DFT results

- Ge4S5 (P-3m1), start: r²SCAN: G₀W₀@r2SCAN hot-electron lifetime at 2 eV (G0W0) 14.0 fs, G0W0 electron inelastic mean free path at 2 eV 5.9 nm, G0W0 hole lifetime at 2 eV 5.1 fs, inelastic scattering length of holes at 2 eV in the G0W0 approximation 2.9 nm, G0W0 electron inelastic mean free path at 5 eV 0.9 nm
- Ti4AlGe7 (I-4m2): r2SCAN meta-GGA shortest Ge–Ge bond length 2.58 Å, nearest-neighbour Al–Ge distance 2.59 Å, nearest-neighbour Ti–Ge distance 2.63 Å
- alpha-Sr2CrO4 (I4/mmm): r2SCAN+U average Bader volume of Sr 16.0 Å3, average Bader volume of Cr 6.6 Å3, average Bader volume of O 13.2 Å3
- Pb6B10O21 (P-1), Bi on Pb's site, site 2i at 0.24 0.26 0.06, in the growth that favours it most: r2SCAN with HSE06 band edges (remark: further charges may be stable) defect formation energy at mid-gap 0.27 eV
- SrS2O6 (R3), sheet, 2 layers: rVV10 cleaving energy 0.1 J/m²
- Sr3MgIr8 (R3m): r2SCAN meta-GGA unscreened Drude plasma energy 2.85 eV, minimum unscreened plasma energy over polarizations 2.50 eV, position of the lowest plasmon resonance 21.80 eV, plasmonic quality factor −ε1/ε2 at 633 nm 0.48, absorptance averaged over the solar spectrum in the opaque limit 32 %, luminous transmittance of a 10 nm thick film 15 %
- Cu3TiF8 (P1): r2SCAN+U net magnetization 0.0 μB/atom
- La4Ag3Ga (P4/mmm): r2SCAN meta-GGA average volume per atom 28 Å³/atom
- YTa3N6 (P2_1/m): HSE06 + spin-orbit coupling S (undoped, 600 K) -179 μV/K, S (undoped, 900 K) -195 μV/K
- MgLaCuP2 (P3m1): HSE06 hybrid DFT C13 48.86 GPa, C33 132.8 GPa, C44 43.71 GPa, Voigt-Reuss-Hill Poisson ratio ν_VRH 0.248, longitudinal acoustic velocity (polycrystalline average) 5.541 km s⁻¹, polycrystalline transverse sound velocity 3.207 km s⁻¹
- ScNbMn4 (R3m): r2SCAN meta-GGA bulk elastic modulus 68 GPa
- CuAgAl2STe3 (P1): MACE-MPA-0 (machine-learned potential) polycrystalline transverse sound velocity 1.964 km s⁻¹, θD^el 217.7 K